DFT results

Crystal  Space group  Method  Remark  Net magnetic moment [μB/formula unit]
Nb$_{2}$Se  C2/m, no. 12  DFT-r2SCAN  -  0.00
NiPt$_{2}$Fe$_{3}$  C2/m, no. 12  DFT-HSE06  -  11.34
CoTlLiS$_{2}$  Cccm, no. 66  DFT-r2SCAN  -  0.00
Nb$_{2}$Hf$_{3}$Ge$_{3}$  P6$_{3}$/mcm, no. 193  DFT-r2SCAN  -  0.00
TiNbCoSi2  I-4m2  DFT-PBEsol  another spin order may be lower  1.75
AlCeGe  I4$_{1}$md, no. 109  DFT-PBEsol  -  0.91
Ni$_{5}$Ag$_{4}$  I4/mmm, no. 139  DFT-PBEsol  another spin order may be lower  2.36
Rh$_{2}$TbB$_{2}$C  I4/mmm, no. 139  DFT-PBEsol  another spin order may be lower  6.05
Mn2RuGaN  P4/mmm  DFT-HSE06  another spin order may be lower  6.95
spinel cobalt gallate  -  r2SCAN+U  -  0.00
PdSi$_{7}$O$_{16}$  C2, no. 5  r2SCAN0  the magnetic order is undecided  2.00
BrCdNO3  Pna2_1, #33  r2SCAN+rVV10  -  0.00
Rb2UO2Cl4  C2/m  DFT-PBE  -  0.00
Bi2Mg4O9  P-3c1  DFT-r2SCAN  -  0.00
monoclinic BiSrO$_{3}$  -  DFT-r2SCAN  -  0.00
IrOs$_{4}$Ta$_{2}$ScB$_{2}$  P4/mbm, no. 127  DFT-r2SCAN  -  0.00
TiPt3  I4/mmm  DFT-r2SCAN  -  0.00
CuLuS$_{2}$  Pnma, no. 62  r2SCAN+rVV10  -  0.00
Co$_{4}$TeO$_{8}$  P-1, no. 2  r2SCAN+U  -  1.00
FeSi2  P4/mmm  DFT-r2SCAN  the magnetic order is undecided  0.15
RbLaS4  P4/nbm  r2SCAN+rVV10  -  0.00
PtLaGe$_{3}$  I4mm, no. 107  DFT-r2SCAN  -  0.00
CrBaO$_{3}$  Cc, no. 9  r2SCAN+U+rVV10  -  0.00
BaPtAu2Ga4  P4/mmm  DFT-PBEsol  -  0.00